Crystal	Theory	Remark	Hole barrier [eV]
V3Pd on amorphous ZrO2	r²SCAN with HSE06 band edges	a learned potential made the glass; doubtful	3.86
W$_{3}$Lu/zirconia interface	r²SCAN with HSE06 band edges	a learned potential made the glass; doubtful	4.319
crystalline MoNb on amorphous ZrO2	r²SCAN with HSE06 band edges	a learned potential made the glass; doubtful	4.002
largely disordered La on amorphous HfO2	r²SCAN with HSE06 band edges	a learned potential made the glass; doubtful	4.545
largely disordered magnesium/alumina interface, interfacial oxygen 2 nm⁻²	r²SCAN with HSE06 band edges	a learned potential made the glass; doubtful	5.152
Hf3V on amorphous SiO2	r²SCAN with HSE06 band edges	a learned potential made the glass; doubtful	5.682
largely disordered MgSr/zirconia interface, interfacial oxygen 7 nm⁻²	r²SCAN with HSE06 band edges	a learned potential made the glass; doubtful	4.378
Al$_{2}$Ba$_{2}$O$_{5}$ on 4H-SiC	r²SCAN with hybrid band edges	a learned potential made the glass	1.64